Calculated properties

1. Li3NiAsO7C [P2_1/m]: r²SCAN+U shifted to the HSE06 gap zero-frequency electronic refractive index 1.69, high-frequency dielectric constant 2.86, index of refraction at 589 nm 1.71, zero-frequency electronic birefringence Δn(0) 0.104, refractive-index anisotropy at 589 nm 0.109, constringence 51
2. IrNi2La [R-3m]: r²SCAN R at λ = 450 nm 52 %, R at λ = 550 nm 55 %, R at λ = 633 nm 60 %, R at λ = 650 nm 61 %
3. YMg2Ag [Cmcm]: r²SCAN plasma frequency ω_p 4.00 eV, v_F,rms 4.90 ×10⁵ m/s, ρ_0 × λ 16.6 ×10⁻¹⁶ Ω m², lowest plasma frequency ω_p 3.29 eV, largest intraband plasma frequency 4.96 eV, ρ_0λ along the best axis 11.2 ×10⁻¹⁶ Ω m²
4. Al2O2CN2 [Cmc2_1]: r²SCAN+rVV10 ρ_calc 2.15 g/cm^3, energy above the convex hull of competing phases 123 meV atom⁻¹, crystal binding energy relative to isolated atoms 6.16 eV per atom
5. Ca6Sb2AsP [P21/c], P vacancy: r²SCAN+rVV10 with HSE06 band edges (remark: further charges may be stable) trap level E_t − E_v (+3/+2) 0.00 eV, trap depth E_c − E_t (+3/+2) 1.69 eV, trap level E_t − E_v (+2/+1) 0.77 eV, trap depth E_c − E_t (+2/+1) 0.92 eV
6. KSbI4 [C2/m]: r²SCAN+rVV10 G-modulus 6.7 GPa, Young's modulus of elasticity 17.1 GPa, lateral contraction ratio ν 0.27, ρ_calc 4.35 g/cm^3, bulk modulus −V(∂P/∂V) 12.3 GPa, elastic anisotropy index Aᵁ 0.22
7. ZnSnS2 [C2]: HSE06 (remark: doubtful: it includes the strain energy of another functional's geometry) ΔE_f -0.56 eV per atom
8. MnHgF6 [R-3]: r²SCAN+U ΔE_f -2.21 eV per atom
9. Ga-1212 (GaCu2YSr2O7): r²SCAN (remark: without LO-TO splitting) top zone-centre optical mode 676 cm-1
10. PbZnCu2S2Se2 [P1]: PET-OMat-S (machine-learned potential) (remark: without LO-TO splitting) top zone-centre optical mode 290 cm-1
11. GaLaCa2N [P4/mmm]: r²SCAN shortest Ca–N distance 2.43 Å, shortest La–N distance 2.52 Å, shortest La–Ga distance 3.44 Å
12. Pt2LuSi2 [P4/nmm]: r²SCAN shortest Pt–Si distance 2.35 Å, shortest Lu–Si distance 3.10 Å
13. GdPdBi [F-43m]: HSE06 net magnetization 2.33 Bohr magnetons per atom
14. Zr3CO4 [R-3m]: r²SCAN+rVV10 calculated band gap 1.47 eV
15. Pt6Ni2W [C2/m]: r²SCAN net magnetization 0.00 Bohr magnetons per atom
16. InGaN2 [P3m1], at 1.5 GPa: vdW-DF-C09 mean atomic volume 13.6 Å³ per atom
17. Zn2Cu4SiGeSe8 [Amm2]: PBEsol mean atomic volume 21.1 Å³ per atom
18. Fr8Br3Cl5 [R-3m]: r²SCAN+rVV10 formation energy relative to the convex hull 53 meV atom⁻¹, ρ_calc 4.94 g/cm^3, E_form (SOC) -2.111 eV per atom
19. A-site-ordered perovskite Fe4Cu3GdO12: r²SCAN+U average atomic basin volume of gadolinium from Bader analysis 13.4 Å³, average atomic basin volume of copper from Bader analysis 9.1 Å³, average atomic basin volume of iron from Bader analysis 7.2 Å³, average atomic basin volume of oxygen from Bader analysis 10.9 Å³
20. PdRuLaGe2 [I-4m2]: r²SCAN G-modulus 65.8 GPa, Young's modulus of elasticity 167 GPa, lateral contraction ratio ν 0.27, ρ_calc 8.60 g/cm^3, bulk modulus −V(∂P/∂V) 119 GPa, elastic anisotropy index Aᵁ 0.47
21. NiBa5O2 [P-1]: r²SCAN ρ_calc 3.55 g/cm^3, energy above the convex hull of competing phases 28 meV atom⁻¹, crystal binding energy relative to isolated atoms 3.94 eV per atom, DOS at E_F 0.59 per eV per atom
22. Pd3Se2S [P4_2/mbc]: r²SCAN average atomic basin volume of palladium from Bader analysis 18.5 Å³, average atomic basin volume of selenium from Bader analysis 20.6 Å³, average atomic basin volume of sulfur from Bader analysis 18.3 Å³
23. NiCa [R-3m]: r²SCAN+rVV10 mean atomic volume 24.3 Å³ per atom
24. PbCu2MgTe4 [I-42m]: LDA softest optical mode frequency at q = 0 (negative if unstable) 38.02 cm-1